DFT results

DFT-PBEsol gives Ag3 Bi1 Cd2 O6 (C2/m) (under biaxial strain of -3% in the (010) plane) a density of states within about 0.4 eV of the Fermi level of 0.224 states/eV per atom, an energy relative to the unstrained cell of 18.20 meV/atom and a mean in-plane stress, positive in tension of -6.311 GPa.
DFT-PBEsol gives Nb2PB (P63/mmc) a density of states within about 0.4 eV of the Fermi level of 0.278 states/eV per atom.
r2SCAN+SOC predicts that a S substitutional on B (6-fold site) in B3 Ru2 (P6_3/mmc) (on 1 of 24 sublattice sites) has a density of states within about 0.4 eV of the Fermi level of 0.275 states/eV per atom.
DFT-PBEsol gives triiron aluminide (Fe3Al) (Fm-3m) a density of states within about 0.4 eV of the Fermi level of 1.047 states/eV per atom, a spin polarisation near the Fermi level of -18.41 % and a largest spin moment on one atom of 2.351 μB. In the lab, it shows an ordered moment of 1.46 μB (for Fe, Fe II site, average).
optB86b-vdW gives Bi2 Mg10 Ni1 Rh7 (I4/mmm) (far configuration) a density of states within about 0.4 eV of the Fermi level of 0.516 states/eV per atom.
DFT (LDA) predicts that Co1 Pt1 Ru1 V1 (Pmmm) has a density of states within about 0.4 eV of the Fermi level of 0.888 states/eV per atom.
BLYP gives Au1 Cu1 Ga2 La1 (I-4m2) a density of states within about 0.4 eV of the Fermi level of 0.600 states/eV per atom.
DFT-r2SCAN gives HfW4VN6 (P3m1) (remark: not the ground state; doubtful) a density of states within about 0.4 eV of the Fermi level of 0.577 states/eV per atom.
DFT-HSE06 gives a Sn substitutional on Ga in Co2 Ga2 Ge1 (P-3m1) (on 1 of 12 sublattice sites) a density of states within about 0.4 eV of the Fermi level of 0.414 states/eV per atom.
HSE12s gives Cu2 Ge3 Sr3 (Cmcm) a density of states within about 0.4 eV of the Fermi level of 0.413 states/eV per atom.
DFT-PBEsol gives Cu substituting for Cr (8-fold site) in Cr3Au5 (Cmmm) (8.33% Cu) (remark: not the ground state) a density of states within about 0.4 eV of the Fermi level of 0.759 states/eV per atom, a spin polarisation near the Fermi level of 42.59 %, a net spin moment of the cell of 43.89 μB and a largest spin moment on one atom of 3.665 μB.
DFT-PBEsol predicts that a Zr substitutional on Hf (6-fold site) in Hf3 Ni4 Si4 (Immm) (on 1 of 9 sublattice sites) has a density of states within about 0.4 eV of the Fermi level of 0.376 states/eV per atom.